Computed values

Formula & Symmetry & System & Theory & Lowest Γ-point phonon frequency excluding acoustic modes (imaginary reported as negative) [cm-1] \\
\hline
NbHf$_{3}$C$_{4}$ & Pm$\bar{3}$m & - & PET-OMAD-S (machine-learned potential) & 145.5 \\
HfZrTiSe6 & P312 & - & rVV10 & 55.81 \\
ZnCuYMg & F$\bar{4}$3m & constrained to the MgScCuZn lattice & GGA-PBEsol & 127.7 \\
ordered Ba$_{0.5}$Sr$_{0.5}$CaSn & Pmn2$_{1}$ & - & SevenNet-l3i5+D3(BJ) (machine-learned potential) & 50.41 \\